Simulation summary

## Th4SiBi3 (P2/c, #13)
r2SCAN+rVV10 results
volume of the unit cell (Z = 2): 515.7 Å³
volume per atom: 32.23 Å³

## Au5Pd6S (Immm, #71)
DFT-r2SCAN results
unit cell volume: 385.2 Å³
number of atoms in the cell: 24

## In4Ti2Ca (I4/mmm, #139)
DFT-HSE06 results
cell volume (14 atoms): 310.0 Å³

## La8Ga2Si (C2/m)
DFT-r2SCAN results
cell volume (22 atoms): 671.0 Å³